DFT results

r²SCAN+rVV10 run on Bi13.1Ta11.1Hf9.4O66.3 glass (remark: a learned potential made the glass) finished: material density = 8.734 g/cm³, modulus of elasticity = 88.2 GPa, mean coordination of the cations = 5.91, mean bond length = 2.153 Å, E_form = -2.68 eV per atom
r2SCAN run on Sc5As4S (#87) finished: C11 = 199 GPa, C12 = 47.9 GPa, C13 = 35.1 GPa, C33 = 215 GPa, C44 = 52.9 GPa, C66 = 65.4 GPa
r²SCAN+rVV10 run on Hf19.7Si13.7O66.7 glass (remark: a learned potential made the glass) finished: material density = 6.307 g/cm³, modulus of elasticity = 104.160 GPa, mean coordination of the cations = 5.296, mean bond length = 1.953 Å, E_form = -3.365 eV per atom
r2SCAN run on NbCrAs2 (#164), (10-10) slab finished: E_vac − E_F = 4.9 eV